Within GGA-PBEsol, Ca2ScSbO6 [Fm-3m, #225] is found to have a unit cell volume (40 atoms) of 506.9 Å³.
Within r²SCAN, Na2HgGeO4 [C2/c, #15] is found to have a unit cell volume (32 atoms) of 467.2 Å³.
TlBiI4 [Cmmm, #65] was studied in GGA-PBEsol, where its unit cell volume equals 552.4 Å³, its number of formula units Z equals 2 and its volume per atom equals 46.04 Å³.
Sc2AsSe [P4/mmm] was studied in DFT-LDA, where its unit cell volume (Z = 1) equals 76.30 Å³.
Within SevenNet-l3i5 (machine-learned potential), lithium metaborate (LiBO2) [P2_1/c, #14] is found to have a unit cell volume of 159.5 Å³ and a number of formula units Z of 4.
Cd2Zn2SnGe3O12 [R3, #146] was studied in GGA-PBE, where its unit cell volume (hexagonal axes) equals 708.3 Å³, its number of formula units Z equals 3 and its volume per atom equals 11.80 Å³.
Within SevenNet-l3i5 (machine-learned potential), zinc germanium phosphide (ZnGeP2) [Pmn2_1, #31] is found to have a unit cell volume of 165.6 Å³ and a number of atoms in the cell of 8.
Within MACE-MPA-0 (machine-learned potential), perovskite magnesium metagermanate is found to have a unit cell volume of 190.4 Å³ and a number of formula units Z of 4.
Within SCAN, MgCo [P4/mmm, #123] is found to have a unit cell volume of 28.44 Å³, a number of formula units Z of 1 and a volume per atom of 14.22 Å³.
ordered Na0.5Li0.5SnS2 [Fmm2, #42] was studied in r²SCAN, where its unit cell volume (32 atoms) equals 713.9 Å³.
KAlSi [P63/mmc] was studied in GGA-PBEsol, where its unit cell volume equals 165.7 Å³ and its number of formula units Z equals 2.
ZrTiN2 [P4/mmm] was studied in GGA-PBE, where its unit cell volume equals 44.02 Å³ and its number of formula units Z equals 1.
Within PBE+U, Mn2Au5O6 [P-31m, #162] is found to have a unit cell volume of 176.0 Å³ and a number of atoms in the cell of 13.
Rb2MnH6 [Fm-3m] was studied in r²SCAN+rVV10, where its unit cell volume (36 atoms) equals 599.4 Å³.
Within PET-OMat-S (machine-learned potential), Sn4S5Se2Te [Cm, #8] is found to have a unit cell volume of 635.6 Å³ and a number of formula units Z of 2.
Within MS2, cadmium sulfate (CdSO4) [I-4, #82] is found to have a unit cell volume (12 atoms) of 210.4 Å³ and a volume per atom of 17.54 Å³.
Within HSE, CuMn2(PO4)3 [P-1] is found to have a unit cell volume (36 atoms) of 420.5 Å³ and a volume per atom of 11.68 Å³.
GaAlPAs [R3m, #160] was studied in SCAN0, where its unit cell volume (hexagonal axes) equals 254.4 Å³ and its number of formula units Z equals 3.
Hf2ZrSeTe5 [P3m1, #156] was studied in HSE06+D3(BJ), where its unit cell volume (9 atoms) equals 245.5 Å³ and its volume per atom equals 27.27 Å³.
Within PET-OMat-S (machine-learned potential), Au5Cu [P4/mmm, #123] is found to have a unit cell volume of 101.6 Å³ and a number of atoms in the cell of 6.
Ti3InN [Pm-3m] was studied in r²SCAN+rVV10, where its unit cell volume equals 73.15 Å³, its number of atoms in the cell equals 5 and its volume per atom equals 14.63 Å³.
Within r²SCAN, ScGeTe3 [P-31m, #162] is found to have a unit cell volume (Z = 2) of 327.1 Å³.
Within PET-OMat-S (machine-learned potential), Ba2TaS2Se2 [I4/mmm, #139] is found to have a unit cell volume of 387.6 Å³ and a number of atoms in the cell of 14.
Sc3Rh3SiP2 [P-62m, #189] was studied in GGA-PBEsol, where its unit cell volume equals 133.9 Å³, its number of atoms in the cell equals 9 and its volume per atom equals 14.88 Å³.
MnAlPb [P4/nmm] was studied in GGA-PBE, where its unit cell volume equals 115.8 Å³ and its number of atoms in the cell equals 6.
Within r²SCANh, Zn12TiGe5O24 [P1, #1] is found to have a unit cell volume (Z = 1) of 557.8 Å³.
C1b MgAgAs was studied in PET-OMAD-S (machine-learned potential), where its unit cell volume equals 238.2 Å³ and its number of formula units Z equals 4.
Within r²SCAN, SrMgAgSi2 [I-4m2, #119] is found to have a unit cell volume (Z = 2) of 210.6 Å³ and a volume per atom of 21.06 Å³.
Within GGA-PBE, Cr2MnAs [I-4, #82] is found to have a unit cell volume (32 atoms) of 413.4 Å³.
cesium silver antimony iodide (Cs2AgSbI6) [Fm-3m, #225] was studied in r²SCAN+rVV10, where its unit cell volume (Z = 4) equals 1687 Å³.
Within r²SCAN, Hf5Fe4Pd [P4/mmm] is found to have a unit cell volume (10 atoms) of 160.8 Å³.
AgScSe2 [R-3m, #166] was studied in PET-OMat-S (machine-learned potential), where its unit cell volume (hexagonal axes, 12 atoms) equals 323.7 Å³.